Calculated properties

Within GGA-PBEsol, rhombohedral LaAlO3 (remark: doubtful: the differences between the cells may be largely numerical noise or rounding) is found to have a lowest optical phonon at the zone centre (negative if imaginary) of 25.28 cm⁻¹.
Within GGA-PBE, ordered Mg0.5Hg0.5Se (space group R3m) is found to have a lowest optical phonon at the zone centre (negative if imaginary) of 33.15 cm⁻¹.
delafossite CuAlO2 (space group R-3m) (-0.5% biaxial strain in the (0001) plane) was studied in PET-OMAD-S (machine-learned potential), where its lowest optical phonon at the zone centre (negative if imaginary) equals 141.8 cm⁻¹, its mean lattice thermal conductivity at 300 K equals 51.44 W/(m K), its lattice thermal conductivity across the c axis at 300 K equals 47.68 W/(m K), its lattice thermal conductivity along the c axis at 300 K equals 58.95 W/(m K) and its mean lattice thermal conductivity at 300 K with a single isotope of each element equals 52.09 W/(m K). Experiment gives unstrained CuAlO2 (delafossite, R-3m) a thermal conductivity of 3.5 W/(m K) (298 K, bulk material) and a thermal conductivity of 3.5 W/(m K) (298 K).
Hf3 Mo1 N4 (space group P-6m2) was studied in SevenNet-0 (machine-learned potential), where its lowest optical phonon at the zone centre (negative if imaginary) equals 60.78 cm⁻¹.
perovskite KZnF3 (space group Pm-3m) (at 12 GPa) was studied in GGA-PBEsol, where its lowest optical phonon at the zone centre (negative if imaginary) equals 145.7 cm⁻¹.
Within GGA-PBEsol, Ba2 Cl1 Cu1 O2 (space group R-3m) is found to have a lowest optical phonon at the zone centre (negative if imaginary) of 45.63 cm⁻¹, a mean lattice thermal conductivity at 300 K of 3.197 W/(m K), a lattice thermal conductivity across the c axis at 300 K of 3.491 W/(m K), a lattice thermal conductivity along the c axis at 300 K of 2.610 W/(m K) and a mean lattice thermal conductivity at 300 K with a single isotope of each element of 3.216 W/(m K).
Within PET-MAD-S 1.6 (machine-learned potential), Al1 As2 Ga2 N1 (space group I-4m2) is found to have a lowest optical phonon at the zone centre (negative if imaginary) of 82.35 cm⁻¹.
As1 Br1 Sr2 (space group R-3m) was studied in GGA-PBEsol, where its lowest optical phonon at the zone centre (negative if imaginary) equals 66.94 cm⁻¹, its mean electronic relative permittivity equals 6.097, its mean lattice thermal conductivity at 300 K equals 1.607 W/(m K), its lattice thermal conductivity across the c axis at 300 K equals 1.879 W/(m K), its lattice thermal conductivity along the c axis at 300 K equals 1.064 W/(m K) and its mean lattice thermal conductivity at 300 K with a single isotope of each element equals 1.614 W/(m K).
ordered AlAs0.5Sb0.5 (space group R3m) ([0001]–[1-100] shear strain: +3.6%) was studied in PBEsol+D3(BJ), where its lowest optical phonon at the zone centre (negative if imaginary) equals 54.34 cm⁻¹.
Within GGA-PBEsol, C2 Hf1 V1 W1 (space group R3m) is found to have a lowest optical phonon at the zone centre (negative if imaginary) of 102.2 cm⁻¹, a resistivity from phonons at 300 K (in the basal plane) of 20.58 μΩ cm, a resistivity from phonons at 300 K (along c) of 19.71 μΩ cm, an electron-phonon coupling constant λ of 0.341 and an electrons' mean free path at 300 K of 8.092 nm.
Within GGA-PBEsol, a 2D slab of Br1 Ge2 P1 (both in-plane lattice constants changed by -1%) is found to have a lowest optical phonon at the zone centre (negative if imaginary) of 43.69 cm⁻¹.
Within PET-OMAD-S (machine-learned potential), ordered In0.5Ga0.5N (space group P3m1) (keeping the InAlN2 lattice) is found to have a lowest optical phonon at the zone centre (negative if imaginary) of 93.73 cm⁻¹.
Within PET-MAD-S 1.6 (machine-learned potential), Al1 As2 Sc1 (space group P-4m2) is found to have a lowest optical phonon at the zone centre (negative if imaginary) of 72.47 cm⁻¹.
Within rVV10, ordered SnS0.5Se0.5 (space group Pmn2_1) (at a pressure of 4 GPa) is found to have a lowest optical phonon at the zone centre (negative if imaginary) of 34.11 cm⁻¹.
Within GGA-PBE, L12 ScIn3 (keeping the YIn3 lattice) is found to have a lowest optical phonon at the zone centre (negative if imaginary) of 73.58 cm⁻¹.
cubic Li2S ([110]–[001] shear strain: +1.5%) was studied in PET-OMAD-S (machine-learned potential), where its lowest optical phonon at the zone centre (negative if imaginary) equals 324.1 cm⁻¹.